When Nb2MoIn in P4/mmm, tetragonal is calculated with r²SCAN, the average interband ε₂ between 800 and 2500 nm is 34.
When YCoC2 in Cmcm, orthorhombic is calculated with r²SCAN, the average interband ε₂ between 800 and 2500 nm is 25.
When Hf3Pd12Al in P4/mmm, tetragonal is calculated with r²SCAN, the average interband ε₂ between 800 and 2500 nm is 16.
When VRu2Be in P4/mmm, tetragonal is calculated with r²SCAN, the average interband ε₂ between 800 and 2500 nm is 26.
When La2MgCu2 in P4/mbm, tetragonal is calculated with r²SCAN, the average interband ε₂ between 800 and 2500 nm is 44.
When WMo11 in Immm, orthorhombic is calculated with r²SCAN, the average interband ε₂ between 800 and 2500 nm is 19.
We ran r²SCAN on Y3IrAl3Ge2 in P-62m, hexagonal and found that its average interband ε₂ between 800 and 2500 nm is 10.
We ran r²SCAN+rVV10 on Ba2InO in Cmcm, orthorhombic and found that its average interband ε₂ between 800 and 2500 nm is 11.